First-principles data

Rh₂IrPd (space group R3̄m), 193Ir nuclear gamma resonance (NGR) spectrum | r2SCAN | Ir IS vs. Ir metal: 0.48 mm/s
CoRh₂Ir₂ (space group Immm), 193Ir nuclear gamma resonance (NGR) spectrum | r2SCAN | Ir IS vs. Ir metal: 0.69 mm/s
Rh₂IrIn₃ (space group Cmmm), 193Ir nuclear gamma resonance (NGR) spectrum | r2SCAN | Ir IS vs. Ir metal: -1.59 mm/s
MgIr₂Si (space group Fm3̄m), 193Ir nuclear gamma resonance (NGR) spectrum | r2SCAN | Ir IS vs. Ir metal: -0.81 mm/s | QS(Ir): 0.00 mm/s